| crystal | space group | system | functional | remark | result |
|---|---|---|---|---|---|
| KSmS2 | R-3m | (0001) surface, ending in half a plane of K over S, from the bulk band edges | HSE | 4f levels left out | surface electron affinity -0.5 eV |
| Tl4PaSe4 | C2/m, monoclinic | - | r²SCAN+rVV10 | - | formation energy -0.9 eV/atom |
| Ce3NCl3 | P21/m | - | HSE | - | computed band gap 0.0 eV |
| tungsten diarsenide (WAs2) | C2/m, monoclinic | - | GGA-PBEsol | - | formation energy -0.1 eV/atom |
| Tl2Cd3PuF12 | R-3m, rhombohedral | - | r²SCAN+U | - | field gradient Vzz (Tl) 5.28 ×10²¹ V/m²; field gradient's asymmetry (Tl) 0.00; field gradient Vzz (Cd) 10.2 ×10²¹ V/m²; field gradient's asymmetry (Cd) 0.87 |
| Y2CoRu2 | Immm, orthorhombic | - | GGA-PBEsol | without LO-TO splitting | highest zone-center phonon frequency 254 cm-1 |
| LuAlNb2O8 | Cm, monoclinic | - | HSE | - | computed smallest direct gap 5.170 eV |
| AcAg3Sc2O6 | P63/mcm, hexagonal | - | r²SCAN | - | volume 16 Å³/atom |
| VCrMnAl | F-43m, cubic | - | r²SCAN | metallic, and in good metals electrons carry most of the heat | bulk over shear modulus 1.14; longitudinal sound speed 6.99 km/s; transverse sound speed 4.44 km/s; mean sound speed 4.89 km/s; Debye temperature 617 K; minimum lattice thermal conductivity 1.6 W/(m K) |
| C2H12Br4HgN2O | P21/m, monoclinic | - | r²SCAN+rVV10 | - | mean electron effective mass 0.73 m_e |
| RbAgPu2Te4 | Cmcm, orthorhombic | - | r²SCAN+rVV10 | - | band centre from the valence band top (filled shells, Pu 5f) -0.91 eV; electrons per atom (filled shells, Te 5s) 1.6; band centre from the valence band top (filled shells, Te 5s) -10.70 eV; electrons per atom (filled shells, Te 5p) 4.5; band centre from the valence band top (filled shells, Te 5p) -2.18 eV |
| PZT 50/50 (Pb2ZrTiO6) | Cm, monoclinic | (010) surface, outermost layer a half-occupied layer of O, subsurface Pb2ZrTiO2 | r²SCAN | - | mean surface energy 1.11 J/m²; filled surface states above valence top 0.41 eV; mean tensile surface stress averaged over directions 2.1 N/m |
| Ag4Sb3S8 | R-3m | - | r²SCAN | - | field gradient Vzz (Sb) 4.58 ×10²¹ V/m²; field gradient's asymmetry (Sb) 0.06; quadrupole coupling size (Sb) 60.1 MHz; highest NQR line (Sb) 18.0 MHz |
| Ba2ZnSc(BO3)3 | P-1 | holes | r²SCAN+SOC | The holes are so heavy that they may hop rather than move in bands, which the calculation assumes | Seebeck coefficient at 900 K (doping 1e+18 per cm³) 820 μV/K; Seebeck coefficient at 900 K (doping 1e+19 per cm³) 621 μV/K; Seebeck coefficient at 900 K (doping 1e+20 per cm³) 423 μV/K; Seebeck coefficient at 900 K (doping 1e+21 per cm³) 223 μV/K |
| C5H3N3O2 | P21/c | - | r²SCAN+rVV10 shifted to the HSE06 gap | - | onset of direct absorption at 1 per μm 4.11 eV; computed onset above band gap 0.00 eV; onset of direct absorption at 10 per μm 4.48 eV; direct absorption at 589 nm 0.00 per μm; efficiency of an ideal solar cell 0.5 μm thick by direct absorption 0.0 % |
| cesium arsenide (Cs3As) | P63cm, hexagonal | - | r²SCAN+rVV10 | - | field gradient Vzz (As) -1.66 ×10²¹ V/m²; field gradient's asymmetry (As) 0.67; quadrupole coupling size (As) 12.5 MHz; highest NQR line (As) 6.68 MHz |
| YIn3S6 | P21/m | Mg on In's site, site 2e at 0.6 0.25 0.17 | r²SCAN with HSE06 band edges | - | transition level above valence band (+1/0) 0.14 eV; transition level below conduction band (+1/0) 1.83 eV; transition level above valence band (0/-1) 0.30 eV; transition level below conduction band (0/-1) 1.68 eV |
| TiMnO3 | R3c, rhombohedral | P = 10 GPa | r²SCAN | doubtful | computed band gap 1.5 eV |
| HfZrO4 | Pc | La on Zr's site next to Sc on Hf's site, an ordered alloy | r²SCAN | the host may rearrange around La_Zr–Sc_Hf(+2); the host may rearrange around La_Zr(+1); the host may rearrange around Sc_Hf(+1) | binding energy (positive if they attract) (La_Zr(+1) + Sc_Hf(+1) → La_Zr–Sc_Hf(+2)) 0.59 eV |
| MgPd3Zn2 | P4/mmm | - | r²SCAN | - | quadrupole coupling size (Zn) 4.98 MHz; highest NQR line (Zn) 1.50 MHz |
| Hf7ZrO16 | P-1, triclinic | mobile holes (h⁺) | r²SCAN+SOC | - | Seebeck coefficient at 600 K (doping 1e+18 per cm³) 742 μV/K; Seebeck coefficient at 600 K (doping 1e+19 per cm³) 543 μV/K; Seebeck coefficient at 600 K (doping 1e+20 per cm³) 345 μV/K; Seebeck coefficient at 600 K (doping 1e+21 per cm³) 148 μV/K |
| Y4SnC2S | P-6m2, hexagonal | 119Sn nuclear gamma resonance (NGR) spectrum | r²SCAN | - | isomer shift against CaSnO3 or SnO2 (Sn) 2.29 mm/s; quadrupole splitting (Sn) 3.37 mm/s; field gradient Vzz (Sn) -40.7 ×10²¹ V/m²; field gradient's asymmetry (Sn) 0.00 |
| Pb4TiO6 | Cc, monoclinic | - | r²SCAN | - | electronic permittivity 5.09; ionic permittivity 17.5; refractive index 2.26; birefringence 0.107; reflectance below the gap 0.149; electronic polarisability 28.8 Å³ per formula unit |
| BaLiCuAs2 | P4/nmm, tetragonal | - | HSE | - | density of states within about 0.4 eV of the Fermi level 0.304 states/eV per atom |